* TaTiC2 (R3m): r2SCAN room-temperature resistivity 21.0 μΩ cm
* AlB2-type VB2 (P6/mmm): r2SCAN room-temperature resistivity 8.2 μΩ cm; vs observed: resistivity 16 μΩ cm (AlB2 type, 293 K)
* NbCu2Ir (P4/mmm), constrained to the NbRu2Ir lattice: PBEsol room-temperature resistivity 39.7 μΩ cm
* MoRh3 (P-6m2): PBEsol room-temperature resistivity 15.1 μΩ cm
* WVGe2Si2 (P4/mmm): PBEsol room-temperature resistivity 19.3 μΩ cm
* NiAs-type ScTe, [0001] axis strained uniaxially by -1.2%: PBEsol room-temperature resistivity 47.3 μΩ cm
* Ni3CuIn2 (P-6m2), constrained to the Ni3AgIn2 lattice: PBEsol room-temperature resistivity 14.9 μΩ cm
* Nb2BAs (P63/mmc): PBEsol room-temperature resistivity 26.2 μΩ cm
* TaCo2Al (P4/mmm): r2SCAN room-temperature resistivity 17.1 μΩ cm
* MoIr3 (P-6m2): r2SCAN room-temperature resistivity 14.9 μΩ cm
* ScTiN2 (P4/nmm), 2:2 superlattice: r2SCAN room-temperature resistivity 60.5 μΩ cm
* HoAl2 (Fd-3m): r2SCAN room-temperature resistivity 33.4 μΩ cm
* W2AgPt (Pmm2): PBEsol room-temperature resistivity 20.7 μΩ cm
* Al (Fm-3m), -0.5% biaxial strain in the (110) plane: r2SCAN (remark: doubtful: the k-mesh, or the interpolation on it, may be too coarse) room-temperature resistivity 2.1 μΩ cm; vs observed: unstrained Al (Fm-3m): resistivity 2.65 μΩ cm (bulk metal)
* LaAuAl4Si2 (R-3m): PBEsol room-temperature resistivity 17.0 μΩ cm
* Sr3RuRh5P6 (C2): PBEsol room-temperature resistivity 226.1 μΩ cm